Formula, Symmetry, Case, Functional, Result
TaCuZn2, P4/mmm, "(110) surface, 5.9 Å film", PBEsol, work function 4.37 eV
Co2RhSe6, "C2/m, monoclinic", -, r2SCAN, reflectance (450 nm) 51 %; reflectance (550 nm) 54 %; reflectance (633 nm) 53 %; reflectance (650 nm) 52 %